HSE06 run on KHgAuSe2 (#13) finished: theoretical bandgap = 1.99 eV
PBEsol run on monoclinic fergusonite LuNbO4, uniaxial strain ∥ [100]: +0.8% finished: lowest zone-centre optic mode frequency (negative when imaginary) = 109.9 1/cm, orientationally averaged electronic relative permittivity ε_r,∞ = 5.065, long-wavelength index of refraction (isotropic average) = 2.251
r2SCAN+rVV10 run on C17H12ClN3O5 (#2) finished: mean atoms-in-molecules (AIM) basin volume for C = 9.5 Å³, mean atoms-in-molecules (AIM) basin volume for H = 5.5 Å³, mean atoms-in-molecules (AIM) basin volume for O = 16.1 Å³, mean atoms-in-molecules (AIM) basin volume for N = 13.1 Å³, mean atoms-in-molecules (AIM) basin volume for Cl = 29.9 Å³
r2SCAN+U+rVV10 run on Rb3NaMn2Br8 (#164) finished: spacing between the uppermost valence band and the next one of like spin = 0.03 eV
PBEsol run on ScRh4In3 (R-3m) (remark: doubtful: the average over energy may be far from the value at the Fermi level itself, and can even change the other way) finished: DOS within ~0.2 eV of E_F = 0.517 states/eV per atom
r2SCAN run on K3OsBr2F6 (C2/m) finished: average volume per atom = 25.0 Å^3/atom
r2SCAN run on V2C (#164) finished: shear modulus = 102 GPa, Young's modulus = 267 GPa, Poisson's coefficient ν = 0.31, mass density = 5.86 g cm⁻³, hydrostatic bulk modulus = 237 GPa, universal anisotropy factor A_U = 2.9; vs experimental value: density = 5.75 g/cm³ (Mo2C type, x-ray)
r2SCAN+rVV10 run on BaZrO3(100) on top of TiC(100) (remark: this method missed its lab check) finished: film-normal component of the film material's bulk static dielectric tensor = 50.1, surface-normal component of the film material's bulk electronic dielectric tensor = 4.51